First-principles data

WRuRhPt in Pmmm, no. 47, 99Ru Mössbauer spectrum by r²SCAN → isomer shift (IS) at the Ru site relative to Ru metal -0.17 mm/s, quadrupole coupling eQV_zz at the Ru site -0.09 mm/s, V_zz(Ru) -1.20 ×10²¹ V/m², electric field gradient asymmetry η at the ruthenium nucleus 0.97
Mn3Ru in Immm, 99Ru Mössbauer spectrum by r²SCAN → isomer shift (IS) at the Ru site relative to Ru metal -0.16 mm/s, quadrupole coupling eQV_zz at the Ru site 0.19 mm/s, V_zz(Ru) 2.40 ×10²¹ V/m², electric field gradient asymmetry η at the ruthenium nucleus 0.13